| crystal | functional | shortest distance across the interface [Å] | interfacial dipole [eV] |
|---|---|---|---|
| C2/m CuAl(10-1) on R-3m NaYS2(0001), fit 2 | r2SCAN+rVV10 | 2.36 | 3.09 |